First-principles data

Within DFT-r2SCAN, Ca3PtAg2 (Cmmm) is found to have a cell volume per atom of 23 Å^3/atom.

Li17Mg5Pd7Ge7Te4 (R3m) was studied in r2SCAN+rVV10, where its cell volume per atom equals 16 Å^3/atom.